Simulation summary

1. VCo2Ge [I4/mmm, No. 139]: PBEsol+DMFT Sommerfeld coefficient 40.76 mJ/(mol K²)
2. CoRu2 [Cmcm, No. 63]: PBEsol+DMFT Sommerfeld coefficient 12.252 mJ/(mol K²)
3. TiCo4Au [F-43m, No. 216]: DFT (r2SCAN) distance to the convex hull 55 meV per atom, cohesive energy 4.64 eV atom⁻¹, DOS(EF) 1.02 per eV per atom, γ_bare 14.46 mJ/(mol K²), crystallographic density Dx 10.47 g/cm3, SOC-corrected formation energy -0.146 eV atom⁻¹
4. TiNiAl5 [P4/mmm, No. 123]: DFT (r2SCAN) distance to the convex hull 34 meV per atom, cohesive energy 4.35 eV atom⁻¹, DOS(EF) 0.42 per eV per atom, γ_bare 6.93 mJ/(mol K²), crystallographic density Dx 3.77 g/cm3
5. Ca2Ru7B8 [P42/m, No. 84]: DFT (r2SCAN) distance to the convex hull 0.0 meV per atom, cohesive energy 6.21 eV atom⁻¹, DOS(EF) 0.29 per eV per atom, γ_bare 11.4 mJ/(mol K²), crystallographic density Dx 7.06 g/cm3
6. MnFeTe4 [C2/m, No. 12]: r2SCAN+rVV10 distance to the convex hull 50 meV per atom, cohesive energy 3.27 eV atom⁻¹, DOS(EF) 0.47 per eV per atom, γ_bare 6.60 mJ/(mol K²), crystallographic density Dx 6.74 g/cm3, SOC-corrected formation energy -0.210 eV atom⁻¹
7. rocksalt vanadium monocarbide (VC), +3.38% [110]/[001] shear strain: PBEsol+DMFT Sommerfeld coefficient 3.012 mJ/(mol K²) [observed: unstrained VC (Fm-3m): Sommerfeld coefficient 3.14 mJ/(mol K²) (nearly stoichiometric, composition closest to 1:1)]
8. Ba2ScZrSe6 [Fm-3m, No. 225]: r2SCAN+rVV10 distance to the convex hull 112 meV per atom, cohesive energy 4.95 eV atom⁻¹, DOS(EF) 0.36 per eV per atom, γ_bare 8.4 mJ/(mol K²), crystallographic density Dx 5.17 g/cm3
9. Zr4BN2 [C2/m, No. 12]: r2SCAN, harmonic edge wavenumber ratio ν_high/ν_low for the first gap in the r2SCAN lattice vibration spectrum (1 in the absence of a gap) 1.59, zero-point energy (ZPE) calculated with r2SCAN 59.4 meV per atom, r2SCAN vibrational entropy at 298 K 142.8 J/(mol K)
10. Pd3Au4Zn2 [Immm, No. 71]: DFT (r2SCAN) distance to the convex hull 90 meV per atom, cohesive energy 3.44 eV atom⁻¹, DOS(EF) 0.30 per eV per atom, γ_bare 6.39 mJ/(mol K²), crystallographic density Dx 14.17 g/cm3, SOC-corrected formation energy -0.232 eV atom⁻¹
11. RuIrNi4Al2C [P4/mmm], +2.4% uniaxial strain along [110]: PBEsol+DMFT Sommerfeld coefficient 13.644 mJ/(mol K²)
12. MnFe6Al3 [P21/m, No. 11]: DFT (r2SCAN) distance to the convex hull 69 meV per atom, cohesive energy 4.35 eV atom⁻¹, DOS(EF) 0.49 per eV per atom, γ_bare 11.6 mJ/(mol K²), crystallographic density Dx 6.24 g/cm3
13. Ni8Ga2Sb [C2/m, No. 12]: PBEsol+DMFT Sommerfeld coefficient 28.93 mJ/(mol K²)
14. Ir12Co2Ni [I4/m], +1.6% biaxial strain in the (001) plane, other dimensions held: PBEsol+DMFT Sommerfeld coefficient 65.52 mJ/(mol K²)
15. BaSr2Ag3 [P4/mmm, No. 123]: DFT (r2SCAN) distance to the convex hull 55 meV per atom, cohesive energy 2.60 eV atom⁻¹, DOS(EF) 0.79 per eV per atom, γ_bare 11.22 mJ/(mol K²), crystallographic density Dx 5.68 g/cm3
16. LiBe3BO5 [P21, No. 4]: r2SCAN, harmonic edge wavenumber ratio ν_high/ν_low for the first gap in the r2SCAN lattice vibration spectrum (1 in the absence of a gap) 1, zero-point energy (ZPE) calculated with r2SCAN 116.8 meV per atom, r2SCAN vibrational entropy at 298 K 72 J/(mol K)
17. NbPtCu4 [F-43m, No. 216]: DFT (r2SCAN) distance to the convex hull 45 meV per atom, cohesive energy 4.81 eV atom⁻¹, DOS(EF) 0.65 per eV per atom, γ_bare 9.24 mJ/(mol K²), crystallographic density Dx 11.68 g/cm3, SOC-corrected formation energy -0.188 eV atom⁻¹
18. RhCo2Ni (110) [P4mm, No. 99], film 3.6 angstroms in thickness: PBEsol+DMFT Sommerfeld coefficient 149.44 mJ/(mol K²)
19. NiIn6Bi2 [P-62m, No. 189]: r2SCAN+rVV10 distance to the convex hull 87 meV per atom, cohesive energy 2.88 eV atom⁻¹, DOS(EF) 0.45 per eV per atom, γ_bare 9.54 mJ/(mol K²), crystallographic density Dx 8.51 g/cm3, SOC-corrected formation energy 0.005 eV atom⁻¹
20. TlCrOsO6 [P312, No. 149]: DFT (r2SCAN) distance to the convex hull 94 meV per atom, cohesive energy 4.78 eV atom⁻¹, DOS(EF) 0.33 per eV per atom, γ_bare 6.93 mJ/(mol K²), crystallographic density Dx 8.40 g/cm3, SOC-corrected formation energy -1.353 eV atom⁻¹
21. Hg4CdTe5 [P3m1, No. 156]: r2SCAN+rVV10 distance to the convex hull 8 meV per atom, cohesive energy 1.91 eV atom⁻¹, DOS(EF) 0.004 per eV per atom, γ_bare 0.09 mJ/(mol K²), crystallographic density Dx 7.42 g/cm3, SOC-corrected formation energy -0.236 eV atom⁻¹
22. Ac2TeSe [R-3m, No. 166]: r2SCAN+rVV10, harmonic, at constant volume harmonic vibrational heat capacity at 298 K calculated with r2SCAN 97.6 J/(mol K)
23. NbCuZnIn [Pmmm, No. 47]: DFT (r2SCAN) distance to the convex hull 81 meV per atom, cohesive energy 3.60 eV atom⁻¹, DOS(EF) 0.39 per eV per atom, γ_bare 3.68 mJ/(mol K²), crystallographic density Dx 8.66 g/cm3
24. Nb2Pt3S6Se4 [P3m1, No. 156]: PBEsol+DMFT Sommerfeld coefficient 14.76 mJ/(mol K²)
25. CaMgNiF6 [P-31c]: r2SCAN+U heat capacity Cv at 50 K 26.1 J/(mol K), heat capacity Cv at 100 K 81.0 J/(mol K), heat capacity Cv at 200 K 156.6 J/(mol K), heat capacity Cv at 298 K 188.1 J/(mol K), heat capacity Cv at 600 K 214.2 J/(mol K), heat capacity Cv at 1000 K 220.5 J/(mol K)
26. Fe4Ni15Zn [P4/mmm, No. 123]: DFT (r2SCAN) distance to the convex hull 0.0 meV per atom, cohesive energy 4.63 eV atom⁻¹, DOS(EF) 0.51 per eV per atom, γ_bare 24.0 mJ/(mol K²), crystallographic density Dx 8.94 g/cm3
27. CrRh4Zn3 [Pmmm, No. 47]: DFT (r2SCAN) distance to the convex hull 25 meV per atom, cohesive energy 4.08 eV atom⁻¹, DOS(EF) 0.56 per eV per atom, γ_bare 10.56 mJ/(mol K²), crystallographic density Dx 10.23 g/cm3
28. Sr4Mn3Ge3O15 [P63/m, No. 176]: DFT (r2SCAN) distance to the convex hull 0.0 meV per atom, cohesive energy 5.31 eV atom⁻¹, DOS(EF) 0.16 per eV per atom, γ_bare 9.2 mJ/(mol K²), crystallographic density Dx 4.84 g/cm3
29. Ta5Ru6Pd [Immm]: DFT (r2SCAN) distance to the convex hull 30 meV per atom, cohesive energy 7.20 eV atom⁻¹, DOS(EF) 0.48 per eV per atom, γ_bare 13.7 mJ/(mol K²), crystallographic density Dx 14.43 g/cm3, SOC-corrected formation energy -0.401 eV atom⁻¹
30. Sc4MgRh2Pd [R-3m, No. 166]: DFT (r2SCAN) distance to the convex hull 50 meV per atom, cohesive energy 4.84 eV atom⁻¹, DOS(EF) 0.62 per eV per atom, γ_bare 11.68 mJ/(mol K²), crystallographic density Dx 5.95 g/cm3
31. Y5P4S [I4/m]: DFT (r2SCAN) distance to the convex hull 0.0 meV per atom, cohesive energy 5.72 eV atom⁻¹, DOS(EF) 0.18 per eV per atom, γ_bare 4.2 mJ/(mol K²), crystallographic density Dx 4.42 g/cm3
32. Sc4RhAg3 [P4/mmm, No. 123]: DFT (r2SCAN) distance to the convex hull 13 meV per atom, cohesive energy 4.23 eV atom⁻¹, DOS(EF) 0.72 per eV per atom, γ_bare 13.60 mJ/(mol K²), crystallographic density Dx 6.61 g/cm3